First-principles data

compound & space group & case & functional & remark & result \\
\hline
Ti4ZnSiC2 & P-6m2 & - & AM05 & - & N(E) within ~0.2 eV of E$_F$ 0.507 states/eV per atom \\
Cu3Au-type Pt$_3$Cd & - & - & PBEsol & without LO-TO splitting & maximum zone-center phonon frequency (no LO-TO splitting) 193 cm^-1 \\
monoclinic ZrO$_2$ & P2$_1$/c & La–Ge complex (La$_{\mathrm{Zr}}$–Ge$_{\mathrm{Zr}}$) & HSE06 & the host may rearrange around Ge_Zr–La_Zr(+1) & binding energy E$_b$ (> 0 is attractive) for Ge$_{\mathrm{Zr}}$ (q = +1) + La$_{\mathrm{Zr}}$ (q = 0) -> (Ge$_{\mathrm{Zr}}$–La$_{\mathrm{Zr}}$) (q = +1) 0.70 eV \\
Cr$_3$Fe$_3$N$_2$ & P321 & 1 + 1 superlattice & PBEsol & - & net spin moment 0.7 μB/atom \\
B2 IrAl & Pm$\bar{3}$m & Mo dopant on an Ir site, 6.25% Mo & PBEsol & - & N(E) within ~0.4 eV of E$_F$ 0.256 states/eV per atom \\
NaLiTe & P4$_2$/mmc & - & SCAN+rVV10 & - & average electron effective mass 0.30 m0 \\
Hg$_2$Zn$_3$S$_2$Te$_3$ & R3m & +3% shear strain between [1-100] and [11-20] & HSE06 & - & E$_{strain}$ 1.901 meV/atom; shear stress τ 0.707 GPa \\
CsCl(110) (Pm$\bar{3}$m)/WS$_2$(0001) (P6$_3$/mmc) & - & - & r²SCAN+rVV10 & - & ideal work of separation 0.255 J/m2; shortest interatomic distance across the interface 3.49 Å; interface dipole barrier -0.289 eV \\